crystal & symmetry & method & cell volume V [Å³] & number of atoms in the cell \\
\hline
LaBaSbTe & No. 123 & r2SCAN & 156.6 & 4 \\